With HSE06, we obtain for Zr5O6S4 in I4/mmm a unit cell volume of 390.6 Å³ and a number of atoms in the cell of 30.
Calculations on La₃PdN in P2/m with r2SCAN+rVV10 yield a volume of the unit cell of 247.8 Å³, a number of atoms in the cell of 10 and a volume per atom of 24.78 Å³.
Calculations on Mg2FeH6 in Fm-3m with r2SCAN yield a volume of the conventional unit cell of 257.0 Å³, a number of atoms in the cell of 36 and a volume per atom of 7.140 Å³.
With PBEsol, we obtain for Be2CdZnTe3Se in Cm a cell volume of 394.8 Å³, a number of formula units Z of 2 and a volume per atom of 24.68 Å³.
Calculations on Ta₂W₂FeB₄ in C2/m with r2SCAN yield a unit cell volume (18 atoms) of 193.5 Å³ and a volume per atom of 10.75 Å³.
Calculations on B₄P₃Sb in Amm2 with r2SCAN yield a unit cell volume of 210.8 Å³, a number of atoms in the cell of 16 and a volume per atom of 13.18 Å³.
With r2SCAN+rVV10, we obtain for CeAgI4 in P2/m a cell volume of 231.9 Å³ and a number of formula units Z of 1.
With LDA, we obtain for GeSi₇ in P-43m a volume of the conventional unit cell of 160.3 Å³, a number of formula units Z of 1 and a volume per atom of 20.03 Å³.
With PET-OMat-S+D3(BJ) (machine-learned potential), we obtain for Zn₅S₃TeSe in P1 a conventional cell volume of 216.3 Å³, a number of formula units Z of 1 and a volume per atom of 21.63 Å³.
Calculations on Au₈Sn in I4/mmm with PBEsol yield a conventional cell volume of 316.6 Å³ and a number of atoms in the cell of 18.
With SevenNet-l3i5 (machine-learned potential), we obtain for Zr₂OF₅ in I4/mmm a unit cell volume (16 atoms) of 294.8 Å³ and a volume per atom of 18.43 Å³.
Calculations on SrPd3Pt2 in P6/mmm with r2SCAN yield a cell volume V (6 atoms) of 112.0 Å³.
With PBE, we obtain for K2PtP2 in Cmcm a cell volume (Z = 4) of 545.4 Å³ and a volume per atom of 27.27 Å³.
With r2SCAN+D3(BJ), we obtain for SnO₂ in R-3m a cell volume V (hexagonal axes, Z = 9) of 351.5 Å³.
With r2SCAN, we obtain for vacancy-ordered double perovskite Cs₂SnCl₆ a volume of the unit cell of 1144 Å³, a number of formula units Z of 4 and a volume per atom of 31.77 Å³.
With LDA, we obtain for BaV₂O₆·H₂O in P2₁2₁2₁ a unit cell volume (48 atoms) of 606.7 Å³.